Sr2GaSiP [P21/m], Sn on Ga's site by r2SCAN+rVV10 with HSE06 band edges (remark: further charges may be stable) → (+/0) level relative to the valence band maximum 0.28 eV, (+/0) level's depth below the conduction band minimum 0.16 eV